| crystal | symmetry | theory | relaxation-time-normalized electrical conductivity of the undoped crystal at 600 K [×10¹⁸ per Ω m s] | relaxation-time-normalized electrical conductivity of the undoped crystal at 900 K [×10¹⁸ per Ω m s] |
|---|---|---|---|---|
| Ca₆Ge₂O | Fm-3m | HSE06 + spin-orbit coupling | 0.0067 | 0.15 |